Simulation summary

Q: What does r2SCAN give for anatase-type TaON (temp. 600 K)?
A: The median free path (heat carriers) is 17 nm, the median speed (heat carriers) is 2.8 km/s and the median lifetime (heat carriers) is 4.9 ps.

Q: What does r2SCAN+U give for Fe₂(SeO₄)₃ (space group R3̄, #148) (temp. 300 K)?
A: The median free path (heat carriers) is 5.6 nm, the median speed (heat carriers) is 2.1 km/s and the median lifetime (heat carriers) is 2.7 ps.

Task: estimate the r2SCAN result for BaB₂S₄ (space group Cc, #9) (temp. 300 K).
Answer: median free path (heat carriers) 14 nm, median speed (heat carriers) 2.2 km/s and median lifetime (heat carriers) 6.8 ps

Task: estimate the r2SCAN+rVV10 result for Sr4Te3Se (space group P2/c) (at 300 K).
Answer: median free path (heat carriers) 34 nm, median speed (heat carriers) 1.8 km/s and median lifetime (heat carriers) 17 ps

Task: estimate the r2SCAN+U result for Mn₃O₂F₄ (space group P4₂/mnm, #136) (temp. 300 K).
Answer: median free path (heat carriers) 19 nm, median speed (heat carriers) 3.1 km/s and median lifetime (heat carriers) 5.5 ps

Task: estimate the r2SCAN+U result for Ba₃FeRhO₆ (space group R3̄c, #167) (temp. 600 K).
Answer: median free path (heat carriers) 13 nm, median speed (heat carriers) 2.7 km/s and median lifetime (heat carriers) 4.3 ps

Task: estimate the r2SCAN+rVV10 result for Ba₂BiInSe₅ (space group Cmc2₁, #36) (temp. 300 K).
Answer: median free path (heat carriers) 19 nm, median speed (heat carriers) 1.5 km/s and median lifetime (heat carriers) 11 ps

Task: estimate the r2SCAN result for Hf2Pt2InBi (space group I-42d) (at 600 K).
Answer: median free path (heat carriers) 35 nm, median speed (heat carriers) 2.0 km/s and median lifetime (heat carriers) 14 ps

Task: estimate the r2SCAN+rVV10 result for KHo2CuSe4 (space group Cmcm) (at 300 K).
Answer: median free path (heat carriers) 32 nm, median speed (heat carriers) 1.8 km/s and median lifetime (heat carriers) 16 ps

Task: estimate the r2SCAN result for La₃In₂Ga₃O₁₂ (space group Ia3̄d, #230) (temp. 600 K).
Answer: median free path (heat carriers) 54 nm, median speed (heat carriers) 3.0 km/s and median lifetime (heat carriers) 16 ps

Task: estimate the r2SCAN+rVV10 result for Cu2MgSiTe4 (space group I-42m) (at 300 K).
Answer: median free path (heat carriers) 110 nm, median speed (heat carriers) 1.9 km/s and median lifetime (heat carriers) 52 ps

Task: estimate the r2SCAN result for KBO₂ (space group R3̄c, #167) (temp. 300 K).
Answer: median free path (heat carriers) 6.1 nm and median speed (heat carriers) 2.2 km/s

Q: What does r2SCAN give for RbPd₂O₃ (space group R3̄m, #166) (temp. 300 K)?
A: The median free path (heat carriers) is 18 nm, the median speed (heat carriers) is 2.4 km/s and the median lifetime (heat carriers) is 8.0 ps.

Task: estimate the r2SCAN result for Pd3S (space group Cmcm) (at 300 K).
Answer: median free path (heat carriers) 15 nm, median speed (heat carriers) 2.0 km/s and median lifetime (heat carriers) 6.0 ps

Q: What does r2SCAN give for Li₃Gd(BO₃)₂ (space group P2₁/c, #14) (temp. 600 K)?
A: The median free path (heat carriers) is 14 nm, the median speed (heat carriers) is 3.0 km/s and the median lifetime (heat carriers) is 4.6 ps.

Q: What does r2SCAN give for LaRhTeO6 (space group P-31c) (at 300 K)?
A: The median free path (heat carriers) is 27 nm, the median speed (heat carriers) is 2.5 km/s and the median lifetime (heat carriers) is 11 ps.

Task: estimate the r2SCAN result for YWN₃ (space group P2₁/m, #11) (temp. 600 K).
Answer: median free path (heat carriers) 14 nm, median speed (heat carriers) 2.9 km/s and median lifetime (heat carriers) 5.1 ps

Q: What does r2SCAN give for Tb₂Te₄O₁₁ (space group C2/c, #15) (temp. 600 K)?
A: The median free path (heat carriers) is 13 nm, the median speed (heat carriers) is 2.3 km/s and the median lifetime (heat carriers) is 5.5 ps.

Q: What does r2SCAN+U give for hexagonal perovskite RbNiCl₃ (temp. 300 K)?
A: The median free path (heat carriers) is 6.1 nm, the median speed (heat carriers) is 2.8 km/s and the median lifetime (heat carriers) is 1.8 ps.

Q: What does r2SCAN give for CuMg(SeO₄)₂ (space group P2₁/c, #14) (temp. 600 K)?
A: The median free path (heat carriers) is 13 nm, the median speed (heat carriers) is 2.6 km/s and the median lifetime (heat carriers) is 4.9 ps.

Q: What does r2SCAN+U give for MnGeTeO₆ (space group P312, #149) (temp. 600 K)?
A: The median free path (heat carriers) is 17 nm, the median speed (heat carriers) is 3.3 km/s and the median lifetime (heat carriers) is 4.9 ps.

Task: estimate the r2SCAN+rVV10 result for RhSbS₄ (space group C2/m, #12) (temp. 300 K).
Answer: median free path (heat carriers) 110 nm, median speed (heat carriers) 3.5 km/s and median lifetime (heat carriers) 27 ps

Q: What does r2SCAN+rVV10 give for SrBr2 (space group P4/n) (at 300 K)?
A: The median free path (heat carriers) is 6.9 nm, the median speed (heat carriers) is 1.5 km/s and the median lifetime (heat carriers) is 4.5 ps.

Q: What does r2SCAN give for Hg(OH)F (space group P2₁2₁2₁, #19) (temp. 300 K)?
A: The median free path (heat carriers) is 11 nm, the median speed (heat carriers) is 1.7 km/s and the median lifetime (heat carriers) is 8.6 ps.